Simulation summary

DFT-r2SCAN predicts that tetragonal Al12Sr (space group I4/mmm) has an energy above hull of 51 meV/atom, a cohesive energy of 3.50 eV/atom, a states at Fermi level of 0.41 per eV per atom, an unenhanced Sommerfeld coefficient of 12.5 mJ/(mol K²) and a density of 2.90 g/cm³.
DFT-r2SCAN predicts that tetragonal Zn6RhMg2 (space group P4_2/mnm) has an energy above hull of 96 meV/atom, a cohesive energy of 2.16 eV/atom, a states at Fermi level of 0.24 per eV per atom, an unenhanced Sommerfeld coefficient of 5.13 mJ/(mol K²) and a density of 6.83 g/cm³.
r2SCAN+rVV10 predicts that rhombohedral Zr4GaS8 (space group R-3m) has an energy above hull of 57 meV/atom, a cohesive energy of 5.59 eV/atom, a states at Fermi level of 0.30 per eV per atom, an unenhanced Sommerfeld coefficient of 9.2 mJ/(mol K²) and a density of 3.85 g/cm³.
DFT-r2SCAN gives hexagonal RuScY (space group P-62m) an energy above hull of 44 meV/atom, a cohesive energy of 5.21 eV/atom, a states at Fermi level of 0.24 per eV per atom, an unenhanced Sommerfeld coefficient of 1.71 mJ/(mol K²) and a density of 6.06 g/cm³.
DFT-r2SCAN gives tetragonal In2Pt9Zr (space group P4/mmm) an energy above hull of 0.0 meV/atom, a cohesive energy of 5.83 eV/atom, a states at Fermi level of 0.57 per eV per atom, an unenhanced Sommerfeld coefficient of 16.1 mJ/(mol K²), a density of 17.74 g/cm³ and a formation energy with spin-orbit coupling of -0.658 eV/atom.
DFT-r2SCAN gives NbPd4Cu5 (space group P-1) an energy above hull of 69 meV/atom, a cohesive energy of 4.38 eV/atom, a states at Fermi level of 0.46 per eV per atom, an unenhanced Sommerfeld coefficient of 10.9 mJ/(mol K²) and a density of 10.25 g/cm³.
DFT-r2SCAN predicts that Nb6MoNi (space group I4/mmm) has an energy above hull of 78 meV/atom, a cohesive energy of 6.13 eV/atom, a states at Fermi level of 0.69 per eV per atom, an unenhanced Sommerfeld coefficient of 13.12 mJ/(mol K²) and a density of 8.78 g/cm³.
DFT-r2SCAN gives tetragonal WNbTa4 (space group P4/mmm) an energy above hull of 11 meV/atom, a cohesive energy of 7.74 eV/atom, a states at Fermi level of 1.06 per eV per atom, an unenhanced Sommerfeld coefficient of 14.94 mJ/(mol K²), a density of 15.72 g/cm³ and a formation energy with spin-orbit coupling of -0.034 eV/atom.
DFT-r2SCAN predicts that Y2Sc (space group R3m) has an energy above hull of 53 meV/atom, a cohesive energy of 4.04 eV/atom, a states at Fermi level of 0.83 per eV per atom, an unenhanced Sommerfeld coefficient of 5.88 mJ/(mol K²) and a density of 4.04 g/cm³.
DFT-r2SCAN predicts that monoclinic Al3Mg9La (space group C2/m) has an energy above hull of 36 meV/atom, a cohesive energy of 2.43 eV/atom, a states at Fermi level of 0.36 per eV per atom, an unenhanced Sommerfeld coefficient of 11.0 mJ/(mol K²) and a density of 2.54 g/cm³.
DFT-r2SCAN gives orthorhombic Zn3Cu2Ca3 (space group Cmcm) an energy above hull of 10 meV/atom, a cohesive energy of 2.53 eV/atom, a states at Fermi level of 0.64 per eV per atom, an unenhanced Sommerfeld coefficient of 12.00 mJ/(mol K²) and a density of 4.38 g/cm³.
DFT-r2SCAN predicts that tetragonal CdPt2Fe (space group P4/mmm) has an energy above hull of 0.0 meV/atom, a cohesive energy of 4.65 eV/atom, a states at Fermi level of 0.28 per eV per atom, an unenhanced Sommerfeld coefficient of 2.68 mJ/(mol K²), a density of 14.93 g/cm³ and a formation energy with spin-orbit coupling of -0.352 eV/atom.
DFT-r2SCAN predicts that Y2Au6Al3 (space group R-3c) has an energy above hull of 0.0 meV/atom, a cohesive energy of 4.33 eV/atom, a states at Fermi level of 0.40 per eV per atom, an unenhanced Sommerfeld coefficient of 10.4 mJ/(mol K²), a density of 11.35 g/cm³ and a formation energy with spin-orbit coupling of -0.764 eV/atom.
r2SCAN+rVV10 gives monoclinic NpCu2Cs3Br9 (space group C2/m) an energy above hull of 41 meV/atom, a cohesive energy of 3.42 eV/atom, a states at Fermi level of 0.21 per eV per atom, an unenhanced Sommerfeld coefficient of 7.3 mJ/(mol K²), a density of 5.14 g/cm³ and a formation energy with spin-orbit coupling of -1.484 eV/atom.
DFT-r2SCAN predicts that tetragonal AlMoCo2 (space group P4/mmm) has an energy above hull of 59 meV/atom, a cohesive energy of 4.88 eV/atom, a states at Fermi level of 0.32 per eV per atom, an unenhanced Sommerfeld coefficient of 3.04 mJ/(mol K²) and a density of 8.09 g/cm³.
DFT-r2SCAN predicts that Chevrel-phase Mo6TbS8 has an energy above hull of 0.0 meV/atom, a states at Fermi level of 0.38 per eV per atom, an unenhanced Sommerfeld coefficient of 13.2 mJ/(mol K²) and a density of 6.03 g/cm³.
DFT-r2SCAN predicts that tetragonal Ni3MnSr2Ge4 (space group P-4m2) has an energy above hull of 59 meV/atom, a cohesive energy of 4.09 eV/atom, a states at Fermi level of 0.50 per eV per atom, an unenhanced Sommerfeld coefficient of 11.7 mJ/(mol K²) and a density of 6.47 g/cm³.
DFT-r2SCAN gives rhombohedral RuMn3S6 (space group R-3) an energy above hull of 126 meV/atom, a cohesive energy of 4.14 eV/atom, a states at Fermi level of 0.36 per eV per atom, an unenhanced Sommerfeld coefficient of 8.4 mJ/(mol K²) and a density of 4.42 g/cm³.
DFT-r2SCAN gives Y2Ni4PdAs3 (space group P-4m2) an energy above hull of 60 meV/atom, a cohesive energy of 4.75 eV/atom, a states at Fermi level of 0.54 per eV per atom, an unenhanced Sommerfeld coefficient of 12.6 mJ/(mol K²) and a density of 7.82 g/cm³.
DFT-r2SCAN gives Ti8CO3 (space group C2/m) an energy above hull of 10 meV/atom, a cohesive energy of 6.15 eV/atom, a states at Fermi level of 0.50 per eV per atom, an unenhanced Sommerfeld coefficient of 14.3 mJ/(mol K²) and a density of 4.97 g/cm³.
r2SCAN+rVV10 predicts that trigonal ordered NbSe0.5S1.5 (space group P3m1) has an energy above hull of 11 meV/atom, a cohesive energy of 5.41 eV/atom, a states at Fermi level of 0.44 per eV per atom, an unenhanced Sommerfeld coefficient of 3.12 mJ/(mol K²) and a density of 4.94 g/cm³.
DFT-r2SCAN predicts that Mn4GeAs3 (space group Pmm2) has an energy above hull of 12 meV/atom, a cohesive energy of 3.54 eV/atom, a states at Fermi level of 0.40 per eV per atom, an unenhanced Sommerfeld coefficient of 7.60 mJ/(mol K²) and a density of 6.29 g/cm³.
DFT-r2SCAN predicts that MnAu6Ga (space group C2/m) has an energy above hull of 36 meV/atom, a cohesive energy of 3.47 eV/atom, a states at Fermi level of 0.28 per eV per atom, an unenhanced Sommerfeld coefficient of 5.36 mJ/(mol K²), a density of 15.8 g/cm³ and a formation energy with spin-orbit coupling of -0.155 eV/atom.
DFT-r2SCAN predicts that orthorhombic Zr2As2SeS (space group Imm2) has an energy above hull of 12 meV/atom, a cohesive energy of 5.10 eV/atom, a states at Fermi level of 0.16 per eV per atom, an unenhanced Sommerfeld coefficient of 2.28 mJ/(mol K²) and a density of 6.13 g/cm³.
DFT-r2SCAN gives hexagonal ZrLaGe3 (space group P6_3/mmc) an energy above hull of 2 meV/atom, a cohesive energy of 5.06 eV/atom, a states at Fermi level of 0.25 per eV per atom, an unenhanced Sommerfeld coefficient of 2.95 mJ/(mol K²) and a density of 6.67 g/cm³.
DFT-r2SCAN gives orthorhombic CoCr3N (space group Cmcm) an energy above hull of 238 meV/atom, a cohesive energy of 4.10 eV/atom, a states at Fermi level of 0.68 per eV per atom, an unenhanced Sommerfeld coefficient of 8.00 mJ/(mol K²) and a density of 6.89 g/cm³.
DFT-r2SCAN predicts that tetragonal RhSrAs (space group I4_1md) has an energy above hull of 45 meV/atom, a cohesive energy of 4.32 eV/atom, a states at Fermi level of 0.56 per eV per atom, an unenhanced Sommerfeld coefficient of 3.93 mJ/(mol K²) and a density of 6.48 g/cm³.
DFT-r2SCAN predicts that orthorhombic Bi4Au3Pd (space group Pmm2) has an energy above hull of 36 meV/atom, a cohesive energy of 3.00 eV/atom, a states at Fermi level of 0.48 per eV per atom, an unenhanced Sommerfeld coefficient of 8.96 mJ/(mol K²), a density of 13.45 g/cm³ and a formation energy with spin-orbit coupling of 0.004 eV/atom.
DFT-r2SCAN gives orthorhombic InPd5Mn4 (space group Pmmm) an energy above hull of 16 meV/atom, a cohesive energy of 4.12 eV/atom, a states at Fermi level of 0.21 per eV per atom, an unenhanced Sommerfeld coefficient of 5.1 mJ/(mol K²) and a density of 9.41 g/cm³.
DFT-r2SCAN gives monoclinic Rh2Co3La8 (space group C2/m) an energy above hull of 120 meV/atom, a cohesive energy of 4.55 eV/atom, a states at Fermi level of 0.67 per eV per atom, an unenhanced Sommerfeld coefficient of 20.4 mJ/(mol K²) and a density of 6.57 g/cm³.
DFT-r2SCAN gives La4IrPt3 (space group Pmm2) an energy above hull of 7 meV/atom, a cohesive energy of 6.14 eV/atom, a states at Fermi level of 0.66 per eV per atom, an unenhanced Sommerfeld coefficient of 12.40 mJ/(mol K²), a density of 11.1 g/cm³ and a formation energy with spin-orbit coupling of -1.112 eV/atom.
DFT-r2SCAN gives orthorhombic SnInZnSc (space group Pmmm) an energy above hull of 47 meV/atom, a cohesive energy of 3.13 eV/atom, a states at Fermi level of 0.45 per eV per atom, an unenhanced Sommerfeld coefficient of 4.28 mJ/(mol K²), a density of 6.90 g/cm³ and a formation energy with spin-orbit coupling of -0.346 eV/atom.